TlSbPBr (R3m) by DFT (PBE) → unit cell volume (hexagonal axes, Z = 3) 366.5 Å³
ZrAgGa$_2$ (P4/mmm) by OFR2 → unit cell volume (Z = 1) 68.51 Å³
WMoS$_4$ (P$\bar{3}$m1) by r2SCAN+rVV10 → unit cell volume 217.1 Å³, number of formula units Z 2
RbCaCl$_3$ (Pm$\bar{3}$m) by MACE-MPA-0 (machine-learned potential) → unit cell volume (5 atoms) 159.9 Å³
LiCaN (P4/nmm) by r2SCAN meta-GGA → unit cell volume (6 atoms) 71.40 Å³, volume per atom 11.90 Å³
ilmenite-type CuVO$_3$ (R$\bar{3}$) by MACE-MPA-0 (machine-learned potential) → unit cell volume (hexagonal axes) 315.6 Å³, number of formula units Z 6
CsInF$_2$Cl$_2$ (P4/mmm) by r2SCAN meta-GGA → unit cell volume (6 atoms) 153.2 Å³
La2Pt3AuSb4 (P-4m2) by r2SCAN meta-GGA → unit cell volume 234.6 Å³, number of formula units Z 1
SrRh$_3$Si$_2$ (Imma) by r2SCAN meta-GGA → unit cell volume (24 atoms) 395.0 Å³
ScBi$_2$SbS$_6$ (P1) by r2SCAN meta-GGA → unit cell volume 529.5 Å³, number of formula units Z 2
α-CoI2 (P-3m1) by DFT (PBEsol) → unit cell volume (3 atoms) 78.54 Å³
CuPt-type Ga$_{0.5}$In$_{0.5}$As by DFT (PBEsol) → unit cell volume (hexagonal axes) 305.6 Å³, number of atoms in the cell 12, volume per atom 25.47 Å³
K$_2$MgCoH$_6$ (P$\bar{3}$m1) by PET-OMAD-S (machine-learned potential) → unit cell volume (Z = 1) 141.0 Å³, volume per atom 14.10 Å³
Bi3GaSe6 (P21/m) by r2SCAN meta-GGA → unit cell volume 593.4 Å³, number of formula units Z 2
Sc$_4$CuGaAl$_2$ (R$\bar{3}$m) by r2SCAN meta-GGA → unit cell volume (hexagonal axes, 24 atoms) 448.1 Å³
V$_6$C$_3$B (R3) by r2SCAN meta-GGA → unit cell volume (hexagonal axes) 311.9 Å³, number of formula units Z 3
LaPdIn$_2$ (Cmcm) by MACE-MPA-0 (machine-learned potential) → unit cell volume (Z = 4) 387.5 Å³
Rb$_3$LiPu$_2$Se$_6$ (C2/m) by r2SCAN+rVV10 → unit cell volume 727.2 Å³, number of formula units Z 2
Ti2Ni2Si3 (Cmcm) by r2SCAN meta-GGA → unit cell volume (Z = 4) 372.1 Å³, volume per atom 13.29 Å³
Mg$_2$NbPd$_3$ (P4/mmm) by PET-MAD-S 1.6 (machine-learned potential) → unit cell volume 95.19 Å³, number of atoms in the cell 6, volume per atom 15.87 Å³
LaYO3 (Cm) by DFT (PBE) → unit cell volume 463.4 Å³, number of formula units Z 6, volume per atom 15.45 Å³
TlCu16B15Se32 (I-4) by r2SCANh → unit cell volume 2221 Å³, number of atoms in the cell 128, volume per atom 17.35 Å³
Na$_2$Ta$_4$O$_{11}$ (R$\bar{3}$c) by DFT-LDA → unit cell volume (hexagonal axes) 1192 Å³, number of atoms in the cell 102
NbReSe$_4$ (P$\bar{6}$m2) by PBE+D3(BJ) → unit cell volume 121.1 Å³, number of formula units Z 1
In$_3$Al$_2$P$_4$Sb (R3m) by HSE06 hybrid DFT → unit cell volume (hexagonal axes) 754.3 Å³, number of formula units Z 3
FrAgUSe$_3$ (Cmcm) by r2SCAN+rVV10 → unit cell volume 738.5 Å³, number of formula units Z 4
BaCu$_3$Se$_3$ (C2/m) by r2SCAN+rVV10 → unit cell volume (28 atoms) 592.8 Å³
Mg$_2$Zr$_3$O$_8$ (P6$_3$mc) by DFT (PBE) → unit cell volume (Z = 2) 334.5 Å³, volume per atom 12.87 Å³
Al$_2$W$_3$O$_{12}$ (Pbcn) by r2SCAN, at 300 K with vibrations → unit cell volume 1053 Å³, number of atoms in the cell 68
Bi3SbSTe5 (P1) by PBE+D3(BJ) → unit cell volume (10 atoms) 321.9 Å³
Ga4Al2N5P (Cm) by PET-OMAD-S (machine-learned potential) → unit cell volume (Z = 2) 297.2 Å³
chalcopyrite CdSiAs$_2$ by DFT (PBEsol) → unit cell volume (Z = 4) 380.1 Å³